DFT results

Formula  Space group  Functional  Remark  Result
Mn2NiTe2  Ibam  r2SCAN+rVV10 shifted to the HSE06 gap  -  calculated onset above band gap 0.46 eV; onset of direct absorption at 10 per μm 1.72 eV; direct absorption at 589 nm 33 per μm; efficiency of an ideal solar cell 0.5 μm thick by direct absorption 15.9 %
Na3Se6Sn2Ta  C2/m  r2SCAN+rVV10 shifted to the HSE06 gap  -  calculated onset above band gap 0.13 eV; onset of direct absorption at 10 per μm 0.84 eV; efficiency of an ideal solar cell 0.5 μm thick by direct absorption 17.8 %
NaLaFeWO6  P21  r2SCAN+U shifted to the HSE06 gap  -  calculated onset above band gap 0.09 eV; onset of direct absorption at 10 per μm 2.84 eV; direct absorption at 589 nm 0.00 per μm; efficiency of an ideal solar cell 0.5 μm thick by direct absorption 10.9 %
AlPSe4  P222  r2SCAN+rVV10 shifted to the HSE06 gap  -  calculated onset above band gap 0.23 eV; onset of direct absorption at 10 per μm 3.23 eV; direct absorption at 589 nm 0.00 per μm; efficiency of an ideal solar cell 0.5 μm thick by direct absorption 7.7 %
AcNpSe4Tl2  P2/m  r2SCAN+rVV10 shifted to the HSE06 gap  -  calculated onset above band gap 0.10 eV; onset of direct absorption at 10 per μm 2.21 eV; direct absorption at 589 nm 0.00 per μm; efficiency of an ideal solar cell 0.5 μm thick by direct absorption 17.2 %
Ba5O11Ru2  C2/c  r2SCAN shifted to the HSE06 gap  -  calculated onset above band gap 0.06 eV; onset of direct absorption at 10 per μm 2.92 eV; direct absorption at 589 nm 0.00 per μm; efficiency of an ideal solar cell 0.5 μm thick by direct absorption 7.6 %
CaNb2O4  Pbcm  r2SCAN shifted to the HSE06 gap  -  calculated onset above band gap 0.36 eV; onset of direct absorption at 10 per μm 2.66 eV; direct absorption at 589 nm 0.00 per μm; efficiency of an ideal solar cell 0.5 μm thick by direct absorption 11.6 %
Ba6BiSb2As  P21/c  r2SCAN+rVV10 shifted to the HSE06 gap  -  calculated onset above band gap 0.17 eV; onset of direct absorption at 10 per μm 1.83 eV; direct absorption at 589 nm 23 per μm; efficiency of an ideal solar cell 0.5 μm thick by direct absorption 28.5 %
CeNaSTe  R3m  r2SCAN+rVV10 shifted to the HSE06 gap  -  calculated onset above band gap 0.11 eV; onset of direct absorption at 10 per μm 3.82 eV; direct absorption at 589 nm 0.00 per μm; efficiency of an ideal solar cell 0.5 μm thick by direct absorption 10.6 %
CoO8RbS2  P-1  r2SCAN+U shifted to the HSE06 gap  -  calculated onset above band gap 0.03 eV; onset of direct absorption at 10 per μm 2.87 eV; direct absorption at 589 nm 0.00 per μm; efficiency of an ideal solar cell 0.5 μm thick by direct absorption 8.0 %
Cs2CuBr4  Pnma  r2SCAN+rVV10 shifted to the HSE06 gap  -  calculated onset above band gap 0.05 eV; onset of direct absorption at 10 per μm 2.03 eV; direct absorption at 589 nm 10 per μm; efficiency of an ideal solar cell 0.5 μm thick by direct absorption 22.4 %
tellurium disulfide  P-3m1  r2SCAN+rVV10 shifted to the HSE06 gap  -  calculated onset above band gap 0.48 eV; onset of direct absorption at 10 per μm 1.64 eV; direct absorption at 589 nm 29 per μm; efficiency of an ideal solar cell 0.5 μm thick by direct absorption 16.4 %
PuRb2S6Tb2  C2/m  r2SCAN+rVV10 shifted to the HSE06 gap  4f levels left out  calculated onset above band gap 0.12 eV; onset of direct absorption at 10 per μm 3.16 eV; direct absorption at 589 nm 0.00 per μm; efficiency of an ideal solar cell 0.5 μm thick by direct absorption 12.5 %
CrInNa2S4  P2/m  r2SCAN shifted to the HSE06 gap  -  calculated onset above band gap 0.40 eV; onset of direct absorption at 10 per μm 3.16 eV; direct absorption at 589 nm 0.00 per μm; efficiency of an ideal solar cell 0.5 μm thick by direct absorption 5.3 %
AgBrCl6  P-1  r2SCAN+rVV10 shifted to the HSE06 gap  -  calculated onset above band gap 0.02 eV; onset of direct absorption at 10 per μm 1.66 eV; direct absorption at 589 nm 23 per μm; efficiency of an ideal solar cell 0.5 μm thick by direct absorption 30.9 %
C3S3Sc4Y2  C2/c  r2SCAN shifted to the HSE06 gap  -  calculated onset above band gap 0.60 eV; onset of direct absorption at 10 per μm 1.35 eV; direct absorption at 589 nm 18 per μm; efficiency of an ideal solar cell 0.5 μm thick by direct absorption 10.3 %